Computed values

According to DFT (r2SCAN), a Cu substitutional on Ag in AgAuK₂O₄ (space group Pm, monoclinic) (1 in 4) has a substitution energy of -1.4 eV.